{"formula": "orthorhombic Y3InSe2", "sg": "Immm, orthorhombic", "xc": "r2SCAN+rVV10", "Fermi-level DOS projected onto Y 4d orbitals (per eV per Y atom)": 0.29, "Fermi-level DOS projected onto In 5s orbitals (per eV per In atom)": 0.003, "Fermi-level DOS projected onto In 5p orbitals (per eV per In atom)": 0.20, "Fermi-level DOS projected onto Se 4p orbitals (per eV per Se atom)": 0.034}
{"formula": "tetragonal TiNi4Al5", "sg": "P4/mmm, tetragonal", "xc": "PET-OMat-S (machine-learned potential)", "lowest zone-center optical phonon frequency (negative if imaginary) [cm^-1]": 91.82}
{"formula": "Fr2RuO2F4", "sg": "C2/m", "xc": "DFT-r2SCAN", "mean atomic volume [Å³/atom]": 19.8}
{"formula": "iodargyrite (AgI)", "xc": "r2SCAN+rVV10", "electron DOS mass mde [mₑ]": 0.20, "CB effective density of states at 300 K [cm⁻³]": 2.3e+18, "energy distance from the lowest conduction band to the next [eV]": 1.20, "hole eff. mass [mₑ]": 1.1, "valence-band density-of-states effective mass [mₑ]": 1.7, "hole effective density of states (Nv) at 300 K [cm⁻³]": 5.4e+19}